r2SCAN+U+rVV10 predicts that FeH2I5 (P21/m, no. 11) has a unit cell volume (Z = 2) of 569.0 Å³. r2SCAN+U predicts that Ni3Li3OF7 (R3m, no. 160) has a unit cell volume (hexagonal axes, Z = 3) of 439.7 Å³. r2SCAN predicts that AlV7N2 (Fm-3m, no. 225) has a unit cell volume of 479.6 Å³ and a number of atoms in the cell of 40. r2SCAN predicts that RbAmC2O6 (C2/c, no. 15) has a unit cell volume of 573.2 Å³, a number of atoms in the cell of 40 and a volume per atom of 14.33 Å³.